{"compound": "BaAlGe", "space_group": "P-6m2", "method": "r2SCAN", "unscreened intraband plasma energy [eV]": 3.41, "minimum unscreened plasma energy over polarizations [eV]": 2.44, "energy of the lowest-lying plasmon [eV]": 11.24, "interband absorption edge [eV]": 0.72, "total solar absorptance of an opaque surface [%]": 60, "luminous transmittance T_lum for a 10 nm thin film [%]": 32}
{"compound": "VCr2Ru", "space_group": "No. 216", "method": "r2SCAN", "unscreened intraband plasma energy [eV]": 3.33, "energy of the lowest-lying plasmon [eV]": 10.38, "total solar absorptance of an opaque surface [%]": 40, "luminous transmittance T_lum for a 10 nm thin film [%]": 12, "average interband dielectric loss factor ε″ over the 800–2500 nm band": 40}
{"compound": "Ba2MgAg3Sb4", "space_group": "No. 115", "method": "r²SCAN+rVV10", "unscreened intraband plasma energy [eV]": 4.14, "minimum unscreened plasma energy over polarizations [eV]": 0.32, "energy of the lowest-lying plasmon [eV]": 11.28, "total solar absorptance of an opaque surface [%]": 54, "luminous transmittance T_lum for a 10 nm thin film [%]": 32, "width of the photon-energy range with hyperbolic dispersion [eV]": 0.84}
{"compound": "TaV2Mo2", "space_group": "No. 166", "method": "r2SCAN", "unscreened intraband plasma energy [eV]": 5.16, "minimum unscreened plasma energy over polarizations [eV]": 5.06, "energy of the lowest-lying plasmon [eV]": 11.03, "−ε_1/ε_2 at 633 nm": 0.07, "total solar absorptance of an opaque surface [%]": 34, "luminous transmittance T_lum for a 10 nm thin film [%]": 15}
{"compound": "Ba6Au2Zn", "space_group": "No. 69", "method": "r²SCAN+rVV10", "unscreened intraband plasma energy [eV]": 3.22, "minimum unscreened plasma energy over polarizations [eV]": 3.05, "energy of the lowest-lying plasmon [eV]": 7.99, "−ε_1/ε_2 at 633 nm": 0.64, "total solar absorptance of an opaque surface [%]": 44, "luminous transmittance T_lum for a 10 nm thin film [%]": 49}
{"compound": "Ce2PaO6", "space_group": "No. 71", "method": "r2SCAN", "unscreened intraband plasma energy [eV]": 0.90, "minimum unscreened plasma energy over polarizations [eV]": 0.26, "energy of the lowest-lying plasmon [eV]": 14.74, "interband absorption edge [eV]": 0.52, "total solar absorptance of an opaque surface [%]": 83, "luminous transmittance T_lum for a 10 nm thin film [%]": 93}
{"compound": "Sc2RhPd", "space_group": "No. 123", "method": "r2SCAN", "unscreened intraband plasma energy [eV]": 5.58, "minimum unscreened plasma energy over polarizations [eV]": 4.99, "energy of the lowest-lying plasmon [eV]": 10.99, "−ε_1/ε_2 at 633 nm": 0.34, "total solar absorptance of an opaque surface [%]": 40, "luminous transmittance T_lum for a 10 nm thin film [%]": 46}
{"compound": "CaMgIrGe2", "space_group": "No. 119", "method": "r2SCAN", "unscreened intraband plasma energy [eV]": 3.79, "minimum unscreened plasma energy over polarizations [eV]": 3.27, "energy of the lowest-lying plasmon [eV]": 15.70, "total solar absorptance of an opaque surface [%]": 46, "luminous transmittance T_lum for a 10 nm thin film [%]": 34, "width of the photon-energy range with hyperbolic dispersion [eV]": 0.00}
{"compound": "Sr2In3Sn2", "space_group": "C2/m", "method": "r2SCAN", "unscreened intraband plasma energy [eV]": 4.30, "minimum unscreened plasma energy over polarizations [eV]": 3.65, "energy of the lowest-lying plasmon [eV]": 11.33, "−ε_1/ε_2 at 633 nm": 0.42, "total solar absorptance of an opaque surface [%]": 34, "luminous transmittance T_lum for a 10 nm thin film [%]": 23}
{"compound": "LaNi4Zn", "space_group": "No. 65", "method": "r2SCAN", "unscreened intraband plasma energy [eV]": 4.16, "minimum unscreened plasma energy over polarizations [eV]": 3.93, "energy of the lowest-lying plasmon [eV]": 12.51, "−ε_1/ε_2 at 633 nm": 0.30, "total solar absorptance of an opaque surface [%]": 37, "luminous transmittance T_lum for a 10 nm thin film [%]": 22}
{"compound": "Ti4InAsN2", "space_group": "P-6m2", "method": "r2SCAN", "unscreened intraband plasma energy [eV]": 2.80, "minimum unscreened plasma energy over polarizations [eV]": 2.68, "energy of the lowest-lying plasmon [eV]": 16.16, "total solar absorptance of an opaque surface [%]": 44, "luminous transmittance T_lum for a 10 nm thin film [%]": 24, "width of the photon-energy range with hyperbolic dispersion [eV]": 0.00}
{"compound": "LaNi3Al2", "space_group": "P6/mmm", "method": "r2SCAN", "unscreened intraband plasma energy [eV]": 4.94, "minimum unscreened plasma energy over polarizations [eV]": 3.41, "energy of the lowest-lying plasmon [eV]": 14.51, "−ε_1/ε_2 at 633 nm": 0.32, "total solar absorptance of an opaque surface [%]": 40, "luminous transmittance T_lum for a 10 nm thin film [%]": 40}
{"compound": "Pd4Pt5Sn4", "space_group": "No. 87", "method": "r2SCAN", "unscreened intraband plasma energy [eV]": 3.77, "minimum unscreened plasma energy over polarizations [eV]": 3.65, "−ε_1/ε_2 at 633 nm": 0.21, "total solar absorptance of an opaque surface [%]": 41, "luminous transmittance T_lum for a 10 nm thin film [%]": 26, "width of the photon-energy range with hyperbolic dispersion [eV]": 0.00}
{"compound": "Sc2CuIn", "space_group": "P4/mmm", "method": "r2SCAN", "unscreened intraband plasma energy [eV]": 4.06, "minimum unscreened plasma energy over polarizations [eV]": 3.64, "energy of the lowest-lying plasmon [eV]": 12.77, "total solar absorptance of an opaque surface [%]": 49, "luminous transmittance T_lum for a 10 nm thin film [%]": 29, "width of the photon-energy range with hyperbolic dispersion [eV]": 0.00}
{"compound": "ZrPtAu", "space_group": "No. 107", "method": "r2SCAN", "unscreened intraband plasma energy [eV]": 4.55, "minimum unscreened plasma energy over polarizations [eV]": 4.31, "energy of the lowest-lying plasmon [eV]": 0.89, "interband absorption edge [eV]": 0.83, "transparency window width above the plasmon energy [eV]": 0.00, "total solar absorptance of an opaque surface [%]": 54}
{"compound": "TbNiBC", "space_group": "No. 129", "method": "r2SCAN", "unscreened intraband plasma energy [eV]": 3.37, "minimum unscreened plasma energy over polarizations [eV]": 3.18, "energy of the lowest-lying plasmon [eV]": 14.40, "total solar absorptance of an opaque surface [%]": 50, "luminous transmittance T_lum for a 10 nm thin film [%]": 27, "width of the photon-energy range with hyperbolic dispersion [eV]": 0.00}
{"compound": "Ta2Fe", "space_group": "No. 139", "method": "r2SCAN", "unscreened intraband plasma energy [eV]": 4.64, "minimum unscreened plasma energy over polarizations [eV]": 3.90, "energy of the lowest-lying plasmon [eV]": 21.38, "−ε_1/ε_2 at 633 nm": 0.01, "total solar absorptance of an opaque surface [%]": 39, "luminous transmittance T_lum for a 10 nm thin film [%]": 16}
{"compound": "Hf2MnPd", "space_group": "No. 225", "method": "r2SCAN", "unscreened intraband plasma energy [eV]": 4.56, "energy of the lowest-lying plasmon [eV]": 13.35, "−ε_1/ε_2 at 633 nm": 0.13, "total solar absorptance of an opaque surface [%]": 41, "luminous transmittance T_lum for a 10 nm thin film [%]": 24, "average interband dielectric loss factor ε″ over the 800–2500 nm band": 36}
{"compound": "Ca4PdPt2Ag", "space_group": "No. 166", "method": "r2SCAN", "unscreened intraband plasma energy [eV]": 4.48, "energy of the lowest-lying plasmon [eV]": 10.02, "−ε_1/ε_2 at 633 nm": 1.1, "total solar absorptance of an opaque surface [%]": 34, "luminous transmittance T_lum for a 10 nm thin film [%]": 39, "width of the photon-energy range with hyperbolic dispersion [eV]": 0.00}
{"compound": "Nb5ZnSn3", "space_group": "P63/mcm", "method": "r2SCAN", "unscreened intraband plasma energy [eV]": 2.68, "energy of the lowest-lying plasmon [eV]": 18.10, "total solar absorptance of an opaque surface [%]": 44, "luminous transmittance T_lum for a 10 nm thin film [%]": 26, "width of the photon-energy range with hyperbolic dispersion [eV]": 0.00, "average interband dielectric loss factor ε″ over the 800–2500 nm band": 45}
{"compound": "Ca2CuAg3", "space_group": "Fmmm", "method": "r2SCAN", "unscreened intraband plasma energy [eV]": 5.67, "minimum unscreened plasma energy over polarizations [eV]": 4.87, "energy of the lowest-lying plasmon [eV]": 8.47, "−ε_1/ε_2 at 633 nm": 0.81, "total solar absorptance of an opaque surface [%]": 30, "luminous transmittance T_lum for a 10 nm thin film [%]": 37}
{"compound": "BaPd3Ga2", "space_group": "P6/mmm", "method": "r2SCAN", "unscreened intraband plasma energy [eV]": 4.74, "minimum unscreened plasma energy over polarizations [eV]": 2.56, "energy of the lowest-lying plasmon [eV]": 11.27, "−ε_1/ε_2 at 633 nm": 0.62, "total solar absorptance of an opaque surface [%]": 40}
{"compound": "Mn4Ir7Ge6", "space_group": "Im-3m", "method": "r2SCAN", "unscreened intraband plasma energy [eV]": 2.64, "energy of the lowest-lying plasmon [eV]": 21.96, "total solar absorptance of an opaque surface [%]": 51, "luminous transmittance T_lum for a 10 nm thin film [%]": 20, "average interband dielectric loss factor ε″ over the 800–2500 nm band": 20}
{"compound": "Hf2ZrPd3", "space_group": "No. 123", "method": "r2SCAN", "unscreened intraband plasma energy [eV]": 4.93, "minimum unscreened plasma energy over polarizations [eV]": 2.89, "energy of the lowest-lying plasmon [eV]": 11.88, "−ε_1/ε_2 at 633 nm": 0.78, "total solar absorptance of an opaque surface [%]": 36, "luminous transmittance T_lum for a 10 nm thin film [%]": 44}